{"compound": "Sr3ZrRhO7", "space_group": "I4mm", "method": "DFT-PBEsol", "unit-cell volume (24 atoms) [Å³]": 331.2, "volume per atom [Å³]": 13.80}
{"compound": "NdY", "space_group": "R-3m, no. 166", "method": "DFT-PBE", "remark": "not the ground state", "unit-cell volume (hexagonal axes) [Å³]": 201.6, "number of atoms in the cell": 6, "volume per atom [Å³]": 33.60}
{"compound": "AgCo4Sn", "space_group": "F-43m, no. 216", "method": "DFT-HSE06", "remark": "doubtful", "unit-cell volume [Å³]": 353.6, "number of formula units Z": 4}
{"compound": "NpOCl4", "space_group": "I4/m, no. 87", "method": "r²SCAN+rVV10", "unit-cell volume (12 atoms) [Å³]": 310.4}
{"compound": "La2ZrTiSi2", "space_group": "P-4m2, no. 115", "method": "SCAN+rVV10", "unit-cell volume [Å³]": 141.8, "number of formula units Z": 1}
{"compound": "AlHBrI", "space_group": "P-3m1, no. 164", "method": "DFT (LDA)", "unit-cell volume (Z = 2) [Å³]": 152.2, "volume per atom [Å³]": 19.03}
{"compound": "Ca2MoWO8", "space_group": "I-4, no. 82", "method": "DFT-PBE", "unit-cell volume [Å³]": 323.6, "number of formula units Z": 2}
{"compound": "Ba5CaO6", "space_group": "C2/m, no. 12", "method": "DFT-PBEsol", "unit-cell volume [Å³]": 466.3, "number of formula units Z": 2}
{"compound": "TaCo3Si5", "space_group": "Imm2, no. 44", "method": "DFT-r2SCAN", "unit-cell volume [Å³]": 242.0, "number of formula units Z": 2}
{"compound": "Ag3Pt5", "space_group": "Amm2, no. 38", "method": "r²SCAN+rVV10+SOC", "unit-cell volume (Z = 2) [Å³]": 251.3, "volume per atom [Å³]": 15.71}
{"compound": "HfPd7", "space_group": "I4/mmm, no. 139", "method": "DFT-r2SCAN", "unit-cell volume (Z = 2) [Å³]": 246.4}
{"compound": "Cs3RbAg2P2", "space_group": "Pm, no. 6", "method": "DFT-PBEsol", "unit-cell volume [Å³]": 259.9, "number of formula units Z": 1, "volume per atom [Å³]": 32.49}
{"compound": "Cd3Hg2Zn3S8", "space_group": "P3m1, no. 156", "method": "PET-OMat-S (machine-learned potential)", "unit-cell volume [Å³]": 384.9, "number of formula units Z": 1}
{"compound": "Rb2PbSn2Se4", "space_group": "C2/m, no. 12", "method": "r²SCAN+rVV10", "unit-cell volume (18 atoms) [Å³]": 573.7}
{"compound": "FeAsSe", "space_group": "Pmn21, no. 31", "method": "DFT-r2SCAN", "unit-cell volume (6 atoms) [Å³]": 97.56}
{"compound": "Cs2Ba2AsSb", "space_group": "P4mm, no. 99", "method": "r²SCAN+rVV10", "unit-cell volume [Å³]": 287.3, "number of atoms in the cell": 6}
{"compound": "face-centered cubic elemental rhodium", "method": "DFT (LDA)", "unit-cell volume (4 atoms) [Å³]": 53.16}
{"compound": "Cu2Ga2STe3", "space_group": "C2, no. 5", "method": "DFT (LDA)", "unit-cell volume [Å³]": 384.6, "number of atoms in the cell": 16}
{"compound": "TiMo3Sn2", "space_group": "P3m1, no. 156", "method": "DFT-r2SCAN", "unit-cell volume [Å³]": 1647, "number of formula units Z": 13}
{"compound": "Ge11Si5", "space_group": "P3m1, no. 156", "method": "DFT-PBEsol", "unit-cell volume (16 atoms) [Å³]": 349.1, "volume per atom [Å³]": 21.82}
{"compound": "WMo5Al2", "space_group": "P-4m2, no. 115", "method": "PET-OMat-S (machine-learned potential)", "unit-cell volume [Å³]": 122.6, "number of atoms in the cell": 8}
{"compound": "Ag2HgSnS2Se2", "space_group": "Fmm2, no. 42", "method": "DFT-r2SCAN", "unit-cell volume (Z = 4) [Å³]": 844.6}
{"compound": "In2Al3N5", "space_group": "R-3m", "method": "DFT-PBEsol", "unit-cell volume (hexagonal axes) [Å³]": 299.8, "number of formula units Z": 3}
{"compound": "NbSSe", "space_group": "P63mc, no. 186", "method": "rev-vdW-DF2", "unit-cell volume [Å³]": 123.6, "number of formula units Z": 2, "volume per atom [Å³]": 20.60}